First-principles data

## monteponite (CdO)
r²SCAN+rVV10 results
magnetic moment: 0.00 μB per formula unit

## CaCrMnP2 [I-4m2]
r²SCAN+SOC results
remark: other calculations of this phase find no net moment
magnetic moment: 3.66 μB per formula unit

## tetragonal NiNdGe3 [I4mm]
r²SCAN results
remark: 4f moments left out
magnetic moment: 0.00 μB per formula unit

## hexagonal Ir5Ce [P6/mmm]
GGA-PBE results
magnetic moment: 0.00 μB per formula unit